Computed values

Mo₄IrPt₃ (Amm2, #38) was studied in r2SCAN, where its electron-phonon mass enhancement parameter λ equals 0.356 and its conduction-electron mean free path at room temperature equals 7.713 nm.
Within PBEsol, VW (Amm2) (on the lattice of TiW) is found to have an electron-phonon mass enhancement parameter λ of 0.550 and a conduction-electron mean free path at room temperature of 5.224 nm.
Ti2NbSb (Ama2) was studied in PBEsol (remark: doubtful), where its electron-phonon mass enhancement parameter λ equals 1.319 and its conduction-electron mean free path at room temperature equals 0.950 nm.
Within r2SCAN, ScYPt₂ (Amm2, #38) is found to have an electron-phonon mass enhancement parameter λ of 0.369 and a conduction-electron mean free path at room temperature of 6.060 nm.
fluorite-type LaH₂ was studied in r2SCAN, where its electron-phonon mass enhancement parameter λ equals 0.260 and its conduction-electron mean free path at room temperature equals 8.125 nm.
Within PBEsol, Au₄CuIn (C2/m, #12) (with the lattice vectors of Au₄AgIn) is found to have an electron-phonon mass enhancement parameter λ of 0.576 and a conduction-electron mean free path at room temperature of 8.141 nm.
Zr₆InAl (Pm3̄, #200) was studied in r2SCAN, where its electron-phonon mass enhancement parameter λ equals 0.715 and its conduction-electron mean free path at room temperature equals 2.638 nm.
A15 Zr₃Sn was studied in PBEsol (remark: doubtful), where its electron-phonon mass enhancement parameter λ equals 1.096 and its conduction-electron mean free path at room temperature equals 1.266 nm.
Within r2SCAN, W₃Nb (Ama2, #40) is found to have an electron-phonon mass enhancement parameter λ of 0.652 and a conduction-electron mean free path at room temperature of 3.900 nm.